DFT results

When PbRb2Cl6 (#225) is calculated with DFT-PBEsol, the volume of the conventional unit cell is 1053 Å³, the number of formula units Z is 4 and the volume per atom is 29.25 Å³.